C on O's site in BaGe2O5 in Cmce (site 8f at 0 0.17 0.4) was studied in r2SCAN with HSE06 band edges, where its ε(+4/+2) − E$_{v}$ equals 2.15 eV and its E$_{c}$ − ε(+4/+2) equals 1.75 eV. Si on Ga's site in Cu2Ga2Te3S in C2 was studied in r2SCAN+rVV10 with HSE06 band edges, where its ε(+1/0) − E$_{v}$ equals 1.26 eV, its E$_{c}$ − ε(+1/0) equals 0.22 eV, its ε(0/-1) − E$_{v}$ equals 1.29 eV and its E$_{c}$ − ε(0/-1) equals 0.19 eV. Within DD-RSH-CAM, a silicon dopant on an aluminum site in strontium aluminate in P6$_{3}$ (site 6c at 0.02 0.34 0.7) is found to have an ε(+1/-1) − E$_{v}$ of 7.59 eV and an E$_{c}$ − ε(+1/-1) of 0.60 eV. Within r2SCAN+rVV10 with HSE06 band edges, Se vacancy in WMo3Se8 in P-6m2 (site 2h at 1/3 2/3 0.44) (remark: further charges may be stable) is found to have an ε(0/-1) − E$_{v}$ of 0.89 eV and an E$_{c}$ − ε(0/-1) of 0.49 eV. Within HSE, the phosphorus self-interstitial in Sr$_{2}$ZnP$_{2}$ in Cmc2$_{1}$ is found to have an ε(+1/-1) − E$_{v}$ of 0.74 eV and an E$_{c}$ − ε(+1/-1) of 0.81 eV. A dysprosium dopant on a copper site in BaCu$_{2}$O$_{2}$ in I4$_{1}$/amd was studied in r2SCAN with HSE06 band edges (remark: further charges may be stable; 4f levels left out), where its ε(+2/+1) − E$_{v}$ equals 1.69 eV, its E$_{c}$ − ε(+2/+1) equals 0.89 eV, its ε(+1/0) − E$_{v}$ equals 2.07 eV and its E$_{c}$ − ε(+1/0) equals 0.52 eV. A chlorine dopant on an oxygen site in lithium niobite in R3m (site 3a at 0 0 0.42) was studied in HSE, where its ε(+1/0) − E$_{v}$ equals 1.71 eV, its E$_{c}$ − ε(+1/0) equals 0.74 eV and its ε(0/-1) − E$_{v}$ equals 2.13 eV. Within PBE0, a magnesium dopant on a hafnium site paired with a barium dopant on a hafnium site in monoclinic hafnium oxide in P2$_{1}$/c (remark: the host may rearrange around Ba_Hf–Mg_Hf(-2)) is found to have an ε(-2/-4) − E$_{v}$ of 3.03 eV. P on Si's site next to Y on Hf's site in HfSiO4 in I41/amd was studied in HSE (remark: some electrons of P_Si–Y_Hf(-4) may be the host's own; P_Si–Y_Hf(-4) may not be converged), where its ε(-2/-4) − E$_{v}$ equals 6.81 eV and its E$_{c}$ − ε(-2/-4) equals 0.43 eV. O on F's site in SrZnPF in P4/nmm was studied in HSE, where its ε(0/-1) − E$_{v}$ equals 0.05 eV and its E$_{c}$ − ε(0/-1) equals 1.66 eV. Within PBE0, Mg on Ge's site in α-quartz GeO2 in P3121 (remark: the host may rearrange around Mg_Ge(0)) is found to have an ε(0/-1) − E$_{v}$ of 2.85 eV. Within r2SCAN with HSE06 band edges, Li on Ca's site in Ca2Al2O5 in Fmmm (remark: further charges may be stable) is found to have an ε(0/-1) − E$_{v}$ of 1.06 eV and an E$_{c}$ − ε(0/-1) of 4.10 eV. Fluorine on the selenium site in yttrium fluoroselenide in P2$_{1}$/m (site 2e at 0.16 0.25 0.99) was studied in HSE, where its ε(+1/0) − E$_{v}$ equals 2.98 eV and its E$_{c}$ − ε(+1/0) equals 0.07 eV. Within r2SCAN with HSE06 band edges, interstitial O in Ca5Ga6O14 in Cmc21 is found to have an ε(+2/+1) − E$_{v}$ of 0.57 eV, an E$_{c}$ − ε(+2/+1) of 4.34 eV, an ε(+1/0) − E$_{v}$ of 1.36 eV, an E$_{c}$ − ε(+1/0) of 3.55 eV, an ε(0/-1) − E$_{v}$ of 2.44 eV and an E$_{c}$ − ε(0/-1) of 2.47 eV. A fluorine dopant on an oxygen site in Ca$_{5}$Ge$_{3}$O$_{11}$ in P$\bar{1}$ (site 2i at 0.29 0.99 0.1) was studied in HSE, where its ε(+1/-1) − E$_{v}$ equals 3.83 eV and its E$_{c}$ − ε(+1/-1) equals 1.36 eV. Within DD-RSH-CAM, interstitial H in CsAg5Te3 in P42/mnm is found to have an ε(+1/0) − E$_{v}$ of 0.67 eV and an E$_{c}$ − ε(+1/0) of 0.01 eV. Within r2SCAN+rVV10 with HSE06 band edges, Te vacancy in tetradymite (Bi2Te2S) in R-3m (remark: further charges may be stable) is found to have an ε(+2/0) − E$_{v}$ of 0.58 eV and an E$_{c}$ − ε(+2/0) of 0.20 eV. The hydrogen self-interstitial in Cd$_{2}$(SO$_{4}$)(OH)$_{2}$ in C2/c was studied in r2SCAN with HSE06 band edges, where its ε(+1/-1) − E$_{v}$ equals 3.71 eV and its E$_{c}$ − ε(+1/-1) equals 0.87 eV. Se on Te's site in Mg4TeSe3 in R3m was studied in DD-RSH-CAM, where its ε(+1/0) − E$_{v}$ equals 0.06 eV and its E$_{c}$ − ε(+1/0) equals 3.17 eV. Within r2SCAN with HSE06 band edges, a vacancy on the magnesium sublattice in T2-MgAl$_{2}$C$_{2}$ in P$\bar{3}$m1 (remark: further charges may be stable) is found to have an ε(0/-1) − E$_{v}$ of 0.02 eV, an E$_{c}$ − ε(0/-1) of 2.47 eV, an ε(-1/-2) − E$_{v}$ of 0.09 eV and an E$_{c}$ − ε(-1/-2) of 2.40 eV. An aluminum dopant on a magnesium site in diopside (calcium magnesium metasilicate) in C2/c was studied in r2SCAN with HSE06 band edges (remark: further charges may be stable), where its ε(+1/-1) − E$_{v}$ equals 5.96 eV and its E$_{c}$ − ε(+1/-1) equals 1.05 eV. Within r²SCAN, a chlorine dopant on an oxygen site paired with a calcium dopant on an aluminum site in alpha-alumina (remark: Ca_Al–Cl_O(-2) has rearranged away from the named sites; the host may rearrange around Ca_Al–Cl_O(-2); at or just beyond a band edge in HSE06) is found to have an ε(0/-2) − E$_{v}$ of 7.45 eV. Within r2SCAN with HSE06 band edges, a titanium dopant on a carbon site in Si$_{2}$(CN$_{2}$)N$_{2}$ in Aea2 is found to have an ε(+2/+1) − E$_{v}$ of 0.01 eV, an E$_{c}$ − ε(+2/+1) of 5.76 eV, an ε(+1/0) − E$_{v}$ of 1.64 eV, an E$_{c}$ − ε(+1/0) of 4.14 eV, an ε(0/-1) − E$_{v}$ of 4.25 eV and an E$_{c}$ − ε(0/-1) of 1.52 eV. A vacancy on the bromine sublattice in Pb$_{2}$(BO$_{3}$)Br in P321 was studied in DD-RSH-CAM, where its ε(+1/0) − E$_{v}$ equals 4.21 eV, its E$_{c}$ − ε(+1/0) equals 1.05 eV, its ε(0/-1) − E$_{v}$ equals 4.56 eV and its E$_{c}$ − ε(0/-1) equals 0.69 eV.